| formula | symmetry | method | result |
|---|---|---|---|
| SrIn2TiF8 | P2/m | r²SCAN+U+rVV10 | EFG Vzz (Sr) 6.84 ×10²¹ V/m²; ηQ(Sr) 0.39; Sr NQCC (absolute value) 50.4 MHz; highest pure quadrupole resonance frequency of strontium 8.30 MHz; EFG Vzz (In) 7.80 ×10²¹ V/m²; ηQ(In) 0.30 |
| monoclinic PtAu₂Sn₂Sb₂ | C2/m, #12 | r²SCAN | EFG Vzz (Sn) 18.3 ×10²¹ V/m²; ηQ(Sn) 0.04; EFG Vzz (Sb) 8.54 ×10²¹ V/m²; ηQ(Sb) 0.15; Sb NQCC (absolute value) 112 MHz; highest pure quadrupole resonance frequency of antimony 33.5 MHz |
| monoclinic Ca₆PdAg₃ | P2₁/m, #11 | r²SCAN | EFG Vzz (Pd) 5.60 ×10²¹ V/m²; ηQ(Pd) 0.38; Pd NQCC (absolute value) 89.4 MHz; highest pure quadrupole resonance frequency of palladium 26.1 MHz |
| Zr2PI2 | P-3m1 | r²SCAN+rVV10 | EFG Vzz (Zr) 1.11 ×10²¹ V/m²; ηQ(Zr) 0.00; Zr NQCC (absolute value) 4.72 MHz; highest pure quadrupole resonance frequency of zirconium 1.42 MHz; EFG Vzz (P) 0.43 ×10²¹ V/m²; ηQ(P) 0.00 |
| tetragonal Ca₂RhPd₃Sn₄ | P4̄m2, #115 | r²SCAN | EFG Vzz (Ca) 0.69 ×10²¹ V/m²; ηQ(Ca) 0.32; Ca NQCC (absolute value) 0.683 MHz; highest pure quadrupole resonance frequency of calcium 0.145 MHz; EFG Vzz (Rh) -1.89 ×10²¹ V/m²; ηQ(Rh) 0.00 |
| CuMg14ZnO16 | Pmmm | r²SCAN+U | EFG Vzz (Cu) 21.3 ×10²¹ V/m²; ηQ(Cu) 0.97; Cu NQCC (absolute value) 113 MHz; highest pure quadrupole resonance frequency of copper 64.8 MHz; EFG Vzz (Zn) 3.21 ×10²¹ V/m²; ηQ(Zn) 0.18 |
| orthorhombic K₅OBr₂Cl | Immm, #71 | r²SCAN+rVV10 | EFG Vzz (O) -2.00 ×10²¹ V/m²; ηQ(O) 0.37; O NQCC (absolute value) 1.24 MHz; highest pure quadrupole resonance frequency of oxygen 0.362 MHz; EFG Vzz (Br) 0.60 ×10²¹ V/m²; ηQ(Br) 0.45 |
| rhodochrosite (MnCO3) | R-3c | r²SCAN+U | EFG Vzz (Mn) -1.33 ×10²¹ V/m²; ηQ(Mn) 0.00; Mn NQCC (absolute value) 10.6 MHz; highest pure quadrupole resonance frequency of manganese 3.18 MHz; EFG Vzz (C) 2.90 ×10²¹ V/m²; ηQ(C) 0.00 |
| monoclinic K₂Pb₂TeSe₂ | C2/m, #12 | r²SCAN+rVV10 | EFG Vzz (Te) 30.3 ×10²¹ V/m²; ηQ(Te) 0.11; EFG Vzz (Se) 7.71 ×10²¹ V/m²; ηQ(Se) 0.09 |
| monoclinic K₂NaZn₂H₅C₄O₁₄ | P2₁/c, #14 | r²SCAN+rVV10 | EFG Vzz (K) -1.88 ×10²¹ V/m²; ηQ(K) 0.81; K NQCC (absolute value) 2.74 MHz; highest pure quadrupole resonance frequency of potassium 1.51 MHz; EFG Vzz (Na) 1.92 ×10²¹ V/m²; ηQ(Na) 0.57 |
| triclinic CaSn₂F₆ | P1̄, #2 | r²SCAN+rVV10 | EFG Vzz (Ca) 1.39 ×10²¹ V/m²; ηQ(Ca) 0.26; Ca NQCC (absolute value) 1.37 MHz; highest pure quadrupole resonance frequency of calcium 0.291 MHz |
| rhombohedral Hf₂ZrN₂ | R3̄m, #166 | r²SCAN | EFG Vzz (Hf) -1.96 ×10²¹ V/m²; ηQ(Hf) 0.00; Hf NQCC (absolute value) 159 MHz; highest pure quadrupole resonance frequency of hafnium 34.2 MHz; EFG Vzz (Zr) -0.99 ×10²¹ V/m²; ηQ(Zr) 0.00 |
| Ge3AsP2 | C2/m | r²SCAN+rVV10 | EFG Vzz (As) -6.42 ×10²¹ V/m²; ηQ(As) 0.15; As NQCC (absolute value) 48.3 MHz; highest pure quadrupole resonance frequency of arsenic 24.2 MHz |
| monoclinic titanium pyrophosphate | P2₁/c, #14 | r²SCAN | EFG Vzz (Ti) -0.89 ×10²¹ V/m²; ηQ(Ti) 0.92; Ti NQCC (absolute value) 5.29 MHz; highest pure quadrupole resonance frequency of titanium 1.03 MHz |
| tetragonal CaRh₂Al | P4/mmm, #123 | r²SCAN | EFG Vzz (Al) -0.72 ×10²¹ V/m²; ηQ(Al) 0.00; Al NQCC (absolute value) 2.55 MHz; highest pure quadrupole resonance frequency of aluminum 0.766 MHz |
| tetragonal MnRh₂Cu | P4/mmm, #123 | r²SCAN | EFG Vzz (Mn) -0.61 ×10²¹ V/m²; ηQ(Mn) 0.00; Mn NQCC (absolute value) 4.87 MHz; highest pure quadrupole resonance frequency of manganese 1.46 MHz; EFG Vzz (Rh) -2.36 ×10²¹ V/m²; ηQ(Rh) 0.24 |
| tetragonal Ni₂Sb | P4/nmm, #129 | r²SCAN | EFG Vzz (Sb) -7.17 ×10²¹ V/m²; ηQ(Sb) 0.00; Sb NQCC (absolute value) 94.1 MHz; highest pure quadrupole resonance frequency of antimony 28.2 MHz |
| triclinic C₁₅H₉NO₆ | P1̄, #2 | r²SCAN+rVV10 | EFG Vzz (N) -2.33 ×10²¹ V/m²; ηQ(N) 0.49; N NQCC (absolute value) 1.15 MHz; highest pure quadrupole resonance frequency of nitrogen 1.00 MHz |
| monoclinic CoAu₂Sn₄ | C2/m, #12 | r²SCAN | EFG Vzz (Co) -2.10 ×10²¹ V/m²; Co NQCC (absolute value) 21.4 MHz; highest pure quadrupole resonance frequency of cobalt 4.54 MHz |
| rhombohedral ordered In₀.₅Al₀.₅O | R3̄m, #166 | r²SCAN | EFG Vzz (In) 10.7 ×10²¹ V/m²; ηQ(In) 0.00; In NQCC (absolute value) 199 MHz; highest pure quadrupole resonance frequency of indium 33.2 MHz; ηQ(Al) 0.00 |
| tetragonal SrAgTe₂Se₄ | I4̄2m, #121 | r²SCAN+rVV10 | EFG Vzz (Te) -57.8 ×10²¹ V/m²; ηQ(Te) 0.00; EFG Vzz (Se) 37.3 ×10²¹ V/m²; ηQ(Se) 0.33 |
| orthorhombic CsRb₂AgS₂ | Pnnm, #58 | r²SCAN+rVV10 | EFG Vzz (Cs) 5.64 ×10²¹ V/m²; ηQ(Cs) 0.28; Cs NQCC (absolute value) 0.468 MHz; highest pure quadrupole resonance frequency of cesium 0.099 MHz; EFG Vzz (Rb) -2.65 ×10²¹ V/m²; ηQ(Rb) 0.39 |
| orthorhombic SrCuTiSe₃ | Cmcm, #63 | r²SCAN | EFG Vzz (Sr) -1.02 ×10²¹ V/m²; ηQ(Sr) 0.78; Sr NQCC (absolute value) 7.56 MHz; highest pure quadrupole resonance frequency of strontium 1.19 MHz; EFG Vzz (Cu) 0.079 ×10²¹ V/m²; ηQ(Cu) 0.62 |
| tetragonal Ti₄Nb₄Zn | I4/mmm, #139 | r²SCAN | EFG Vzz (Ti) 0.39 ×10²¹ V/m²; ηQ(Ti) 0.37; Ti NQCC (absolute value) 2.34 MHz; highest pure quadrupole resonance frequency of titanium 0.495 MHz; EFG Vzz (Nb) 2.97 ×10²¹ V/m²; ηQ(Nb) 0.77 |
| monoclinic Ca₅SnSe₆ | C2/m, #12 | r²SCAN+rVV10 | EFG Vzz (Sn) 0.34 ×10²¹ V/m²; ηQ(Sn) 0.13 |
| GaTaF6 | Fm-3m | r²SCAN | EFG Vzz (Ga) 0.00 ×10²¹ V/m²; EFG Vzz (Ta) 0.00 ×10²¹ V/m²; EFG Vzz (F) 5.08 ×10²¹ V/m²; ηQ(F) 0.00 |
| orthorhombic Mg₉Pd₁₁Ga₄ | Cmmm, #65 | r²SCAN | EFG Vzz (Ga) 2.54 ×10²¹ V/m²; ηQ(Ga) 0.79; Ga NQCC (absolute value) 10.5 MHz; highest pure quadrupole resonance frequency of gallium 5.77 MHz |
| monoclinic Ba₃Rh₂Ga₄ | C2/m, #12 | r²SCAN | EFG Vzz (Rh) 3.88 ×10²¹ V/m²; ηQ(Rh) 0.28 |
| SrNiIn | C2/m | r²SCAN | EFG Vzz (Sr) -4.30 ×10²¹ V/m²; ηQ(Sr) 0.05; Sr NQCC (absolute value) 31.7 MHz; highest pure quadrupole resonance frequency of strontium 5.28 MHz; EFG Vzz (Ni) 2.50 ×10²¹ V/m²; ηQ(Ni) 0.15 |
| triclinic C₂₂H₂₈Cd₃N₂O₁₄P₂ | P1̄, #2 | r²SCAN+rVV10 | EFG Vzz (N) -3.47 ×10²¹ V/m²; ηQ(N) 0.34; N NQCC (absolute value) 1.71 MHz; highest pure quadrupole resonance frequency of nitrogen 1.43 MHz; EFG Vzz (P) -1.41 ×10²¹ V/m²; ηQ(P) 0.13 |
| monoclinic TlAuZrTe₃ | P2₁/m, #11 | r²SCAN+rVV10 | EFG Vzz (Tl) 7.96 ×10²¹ V/m²; EFG Vzz (Zr) -4.31 ×10²¹ V/m²; ηQ(Zr) 0.17; Zr NQCC (absolute value) 18.3 MHz; highest pure quadrupole resonance frequency of zirconium 5.47 MHz |
| tetragonal Ta₄MoAs₄ | I4/m, #87 | r²SCAN | EFG Vzz (Ta) -12.0 ×10²¹ V/m²; ηQ(Ta) 0.12; Ta NQCC (absolute value) 921 MHz; highest pure quadrupole resonance frequency of tantalum 197 MHz; EFG Vzz (Mo) -8.10 ×10²¹ V/m²; ηQ(Mo) 0.00 |